Simulation summary

HfZrW2Si2 (Fmm2) by DFT (r2SCAN) → density of states within about 0.4 eV of the Fermi level 0.633 states/eV per atom
V2Pt3S4Se6 (P3m1), +1.5% biaxial strain in the (0001) plane by r2SCAN+D3(BJ) → density of states within about 0.4 eV of the Fermi level 0.427 states/eV per atom, spin polarisation near the Fermi level 69.94 %, largest spin moment on one atom 1.562 μB, energy relative to the unstrained cell 3.548 meV/atom, mean in-plane stress, positive in tension 1.814 GPa
Ti2NbAl5 (I4/mmm), Zn dopant on an Al site (next to 8 Al and 4 Nb), 1 in 25 by r2SCAN+rVV10+SOC → density of states within about 0.4 eV of the Fermi level 0.534 states/eV per atom
ordered PtAl0.75Ga0.25 (Im-3m) by vdW-DF3-opt2 → density of states within about 0.4 eV of the Fermi level 0.360 states/eV per atom, highest zone-centre vibration of the computed cell 268.6 cm⁻¹
Co4Au5 (I4/mmm), spins ferromagnetic by DFT (r2SCAN) → density of states within about 0.4 eV of the Fermi level 0.729 states/eV per atom, spin polarisation near the Fermi level -66.35 %, largest spin moment on one atom 2.102 μB
TaTiNb4Si4 (P4/m) by MS1 → density of states within about 0.4 eV of the Fermi level 0.472 states/eV per atom, energy of mixing from TiNb2Si2 and TaNb2Si2 in the P4/mbm structure -1.905 meV/atom
HfZr6N7 (R-3m), at 3 GPa by DFT (r2SCAN) → density of states within about 0.4 eV of the Fermi level 0.319 states/eV per atom
Hf4CuGaC2 (P-6m2), Zn dopant on a Cu site, 1 in 4 by MS0 → density of states within about 0.4 eV of the Fermi level 0.470 states/eV per atom
Cr3Fe3GeAs2 (P31m), Au dopant on a Fe site, 1 in 9 by DFT (r2SCAN) → density of states within about 0.4 eV of the Fermi level 0.853 states/eV per atom, spin polarisation near the Fermi level -1.38 %, net spin moment of the cell 40.15 μB, largest spin moment on one atom 3.050 μB
Ta4AuGa (I422) by DFT-PBEsol → density of states within about 0.4 eV of the Fermi level 0.637 states/eV per atom
Co4NiCu (P-6) by DFT (r2SCAN) → density of states within about 0.4 eV of the Fermi level 0.811 states/eV per atom, spin polarisation near the Fermi level -65.04 %, largest spin moment on one atom 1.907 μB
Nb3Mn2Pd (P4/mmm) by rSCAN → density of states within about 0.4 eV of the Fermi level 0.614 states/eV per atom
Ti2Cr2AlC3 (P63/mmc) by EV93 → density of states within about 0.4 eV of the Fermi level 0.495 states/eV per atom, spin polarisation near the Fermi level 29.61 %, largest spin moment on one atom 1.184 μB
YSc3Sb3Te (Imma) by DFT-PBEsol → density of states within about 0.4 eV of the Fermi level 0.353 states/eV per atom, energy relative to the Amm2 order 14.97 meV/atom
HfNb2Mo3N6 (P312) by DFT-PBEsol → density of states within about 0.4 eV of the Fermi level 0.369 states/eV per atom, shear modulus (Hill average) 201.4 GPa, Young's modulus (Hill average) 504.6 GPa, elastic constant C11 518.1 GPa, elastic constant C12 242.4 GPa, elastic constant C13 197.8 GPa
cubic perovskite BaMoO3 (Pm-3m) by AM05 → density of states within about 0.4 eV of the Fermi level 0.382 states/eV per atom